EAM (force field) gives FeCoPd₆ in P4/mmm a cell volume (Z = 1) of 112.0 Å³ and a volume per atom of 13.99 Å³.